Q: What does r2SCANh give for cubic Ca24PdSn3O32 (space group Pm-3m)?
A: The E_f is -2.91 eV/atom.

Q: What does r2SCAN+rVV10 give for tetragonal indium sulfide (space group I41md)?
A: The E_f is -0.66 eV/atom.
In experiments on In2S3 (I41/amd), the formation enthalpy is -355.6 kJ/mol, or -0.7371 eV/atom (298 K).

Q: What does r2SCAN+rVV10 give for orthorhombic Y4BiSe2 (space group Cmcm)?
A: The E_f is -1.49 eV/atom.

Q: What does r2SCAN+rVV10 give for a 2D sheet of monoclinic WMoO6 (space group Pm) (1L)?
A: The E_f is -2.14 eV/atom.

Q: What does MACE-MPA-0 (machine-learned potential) give for rhombohedral Au2Ga2S3Se (space group R3m) (remark: doubtful: it includes the strain energy of another functional's geometry)?
A: The E_f is -0.14 eV/atom.

Task: estimate the r2SCAN+rVV10 result for Na5InSe4 (space group P21/m).
Answer: E_f -1.18 eV/atom

Task: estimate the r2SCAN+rVV10 result for LaCu2In2 (space group P4/nmm).
Answer: E_f -0.37 eV/atom

Task: estimate the hybrid DFT (HSE06) result for tetragonal MgCu2GeTe4 (space group I-42m).
Answer: E_f -0.40 eV/atom

Q: What does DFT (r2SCAN) give for monoclinic Lu5Tc2O12 (space group C2/m)?
A: The E_f is -3.14 eV/atom.

Q: What does r2SCAN+rVV10 give for trigonal Ba7O6 (space group P-3m1)?
A: The E_f is -2.59 eV/atom.

Task: estimate the LAK result for BeAl2Te4 (space group I-4) (remark: doubtful: it includes the strain energy of another functional's geometry).
Answer: E_f -0.45 eV/atom

Task: estimate the DFT (PBEsol) result for orthorhombic Sr3Al2SnGe (space group Imm2).
Answer: E_f -0.52 eV/atom